Computed values

Within r²SCAN+U, NiPtIrO6 (nickel platinum iridium oxide) (P-31c, trigonal) (at 600 K) is found to have a phonon thermal conductivity along the a axis of 7.5 W/mK, a LTC along the b-axis of 7.5 W/mK and a κ_lat (c axis) of 4.0 W/mK.

LuTeSe2O (P4/nmm, tetragonal) was studied in SCAN, where its density of electronic states g(E) within roughly 0.2 eV on either side of the Fermi level equals 0.141 states/eV per atom.

CsInP2O7 (cesium indium pyrophosphate) (P21/c, monoclinic) was studied in DFT-r2SCAN, where its P a-axis RMS displacement at 298 K equals 0.080 Å, its b-axis RMS displacement of P at 298 K equals 0.082 Å, its u_rms,∥c(P, 298 K) equals 0.078 Å, its O a-axis RMS displacement at 298 K equals 0.113 Å, its b-axis RMS displacement of O at 298 K equals 0.120 Å and its u_rms,∥c(O, 298 K) equals 0.120 Å.

Within HSE06 with spin–orbit coupling, hole transport in rhombohedral barium bismuthate is found to have a maximum power factor divided by relaxation time at 300 K of 38 ×10¹⁰ W/(m K² s), a maximum power factor divided by relaxation time at 600 K of 64 ×10¹⁰ W/(m K² s) and a maximum power factor divided by relaxation time at 900 K of 84 ×10¹⁰ W/(m K² s).